ordered Cu3Ge0.5Si0.5 (space group P4/mmm) | r²SCAN | L*: 89 | CIE a*: 1 | CIE 1976 b* coordinate: 25 | C* (CIELAB color): 25
HfGa2Ge (space group I4/mmm) | r²SCAN | L*: 84 | CIE a*: 0.00 | CIE 1976 b* coordinate: -1 | C* (CIELAB color): 1
In5Ga4 (space group C2/m) | r²SCAN | L*: 94 | CIE a*: 0.00 | CIE 1976 b* coordinate: -1 | C* (CIELAB color): 1
Hf6MoPt (space group I4/mmm) | r²SCAN | L*: 77 | CIE a*: 0.00 | CIE 1976 b* coordinate: -3 | C* (CIELAB color): 3
Y5ZrRu6 (space group Immm) | r²SCAN | L*: 72 | CIE a*: 3 | CIE 1976 b* coordinate: 9 | C* (CIELAB color): 10
Zr3SnC (space group Cmcm) | r²SCAN | L*: 72 | CIE a*: 3 | CIE 1976 b* coordinate: -2 | C* (CIELAB color): 4
ScHfAu6 (space group Pmm2) | r²SCAN | L*: 76 | CIE a*: -1 | CIE 1976 b* coordinate: 8 | C* (CIELAB color): 8
Sc2Ir3Zn (space group P-3m1) | r²SCAN | L*: 77 | CIE a*: 1 | CIE 1976 b* coordinate: 9 | C* (CIELAB color): 9
Rh4Pt (space group Immm) | r²SCAN | L*: 92 | CIE a*: 0.00 | CIE 1976 b* coordinate: 3 | C* (CIELAB color): 3
ordered YMg0.5Zn3.5 (space group P-4m2) | r²SCAN | L*: 78 | CIE a*: 3 | CIE 1976 b* coordinate: 5 | C* (CIELAB color): 6
Sc3Cu2 (space group P4/mbm) | r²SCAN | L*: 77 | CIE a*: 4 | CIE 1976 b* coordinate: 20 | C* (CIELAB color): 20
Au8Ga (space group I4/mmm) | r²SCAN | L*: 85 | CIE a*: 8 | CIE 1976 b* coordinate: 17 | C* (CIELAB color): 19
Pd2AuAl3 (space group P4/mmm) | r²SCAN | L*: 78 | CIE a*: -1 | CIE 1976 b* coordinate: -3 | C* (CIELAB color): 3
SrY2Ag3 (space group P4/mmm) | r²SCAN | L*: 68 | CIE a*: 8 | CIE 1976 b* coordinate: 2 | C* (CIELAB color): 8
LaIrZn3 (space group Cmcm) | r²SCAN | L*: 80 | CIE a*: 6 | CIE 1976 b* coordinate: 5 | C* (CIELAB color): 8
La6Ag5Ga (space group Immm) | r²SCAN | L*: 77 | CIE a*: 1 | CIE 1976 b* coordinate: 4 | C* (CIELAB color): 4
Ba2RhN2 (space group I4/mmm) | r²SCAN | L*: 63 | CIE a*: -2 | CIE 1976 b* coordinate: -2 | C* (CIELAB color): 3
Hf2Be2Tl (space group Cmmm) | r²SCAN | L*: 74 | CIE a*: 1 | CIE 1976 b* coordinate: -2 | C* (CIELAB color): 2
Y3IrSi3 (space group C2/m) | r²SCAN | L*: 70 | CIE a*: -1 | CIE 1976 b* coordinate: -1 | C* (CIELAB color): 1
SrPdAg (space group Cmcm) | r²SCAN | L*: 77 | CIE a*: 3 | CIE 1976 b* coordinate: 16 | C* (CIELAB color): 17
UNH (space group R-3m) | r²SCAN | L*: 50 | CIE a*: 3 | CIE 1976 b* coordinate: -6 | C* (CIELAB color): 7
BaMgPt (space group Pnma) | r²SCAN | L*: 76 | CIE a*: 2 | CIE 1976 b* coordinate: 17 | C* (CIELAB color): 17
ScMg2Zn (space group Cmcm) | r²SCAN | L*: 81 | CIE a*: -2 | CIE 1976 b* coordinate: 7 | C* (CIELAB color): 7
Cu2SnSeS2 (space group Cmc21) | r²SCAN | L*: 62 | CIE a*: 4 | CIE 1976 b* coordinate: 6 | C* (CIELAB color): 7